Simulation summary

We ran r²SCAN on TaTiSi2 (space group Pmc21) (2 + 2 superlattice) and found that its mean Ta–neighbor distance (7 nearest neighbors) is 2.631 Å.